crystal  space group  functional  remark  result
Na4H4TeS3  P1  PBEsol  -  volume of the unit cell (Z = 1) 211.8 Å³
Co3GaN  Pm-3m  RPBE  -  cell volume V (5 atoms) 54.77 Å³
Al2Zn2S5  P-3m1  vdW-DF-C09  -  volume of the unit cell (Z = 1) 154.3 Å³; volume per atom 17.14 Å³
Cs2MnBr4  I4/mmm  r2SCAN  not the ground state  unit cell volume 522.2 Å³; number of formula units Z 2
SrLa2Ga3  P4/mmm  MACE-MPA-0 (machine-learned potential)  -  cell volume 165.6 Å³; number of formula units Z 1
ScSi2  Cmcm  PBEsol  -  volume of the conventional unit cell (12 atoms) 194.3 Å³
ZrHfPbBaO6  Pmmm  PBEsol  -  volume of the conventional unit cell (10 atoms) 143.1 Å³
MgB2O4  C2/c  r2SCAN  -  unit cell volume (28 atoms) 271.9 Å³
LuTlTe2  R-3m  r2SCAN  -  volume of the conventional unit cell (hexagonal axes) 405.7 Å³; number of formula units Z 3
Al2GaInP4  Pm  PBE  -  cell volume V (8 atoms) 177.1 Å³
Ga2CdGeSb4  I-4  r2SCAN+rVV10  -  volume of the unit cell 476.8 Å³; number of formula units Z 2
Chevrel phase Mo6LuS8  -  vdW-DF2  -  conventional cell volume (hexagonal axes, Z = 3) 887.2 Å³
Al2YSc2N5  R3m  PET-OMat-S+D3(BJ) (machine-learned potential)  -  unit cell volume (hexagonal axes, 30 atoms) 318.8 Å³; volume per atom 10.62 Å³
TlBiTe2  R3m  PET-OMat-S (machine-learned potential)  -  unit cell volume (hexagonal axes, 12 atoms) 441.9 Å³
Pb4SbSe2Br  I4/mmm  PET-OMAD-S (machine-learned potential)  -  unit cell volume 484.0 Å³; number of atoms in the cell 16; volume per atom 30.25 Å³
Li2ZnSi  F-43m  PET-OMat-S (machine-learned potential)  -  cell volume V 220.0 Å³; number of formula units Z 4
PbNi4Ca4  C2/m  r2SCAN  -  volume of the conventional unit cell 388.5 Å³; number of formula units Z 2
Ni2Ge  P63/mmc  PBEsol  -  cell volume (Z = 2) 68.45 Å³
Ni  Im-3m  PBEsol  -  conventional cell volume (2 atoms) 20.91 Å³
Hf2PbBaO6  P4/mmm  PET-OMat-S+D3(BJ) (machine-learned potential)  -  unit cell volume (Z = 1) 143.5 Å³
Cs3Tl2Cl5  Cmmm  r2SCAN+rVV10  -  cell volume 628.2 Å³; number of formula units Z 2
Ir2NiSn  P4/mmm  PBEsol  -  volume of the unit cell (Z = 1) 57.82 Å³
AuSbSe  Pc  r2SCAN+rVV10  -  volume of the unit cell (Z = 2) 156.0 Å³
YLuO3  P3m1  PBEsol  -  volume of the unit cell (5 atoms) 63.56 Å³